With PBEsol, we obtain for Li4CaN2 (space group I41/amd, #141) a unit cell volume (Z = 4) of 353.7 Å³ and a volume per atom of 12.63 Å³.
Calculations on LuHfCN (space group R3m, #160) with r2SCAN yield a cell volume (hexagonal axes) of 155.0 Å³, a number of atoms in the cell of 12 and a volume per atom of 12.92 Å³.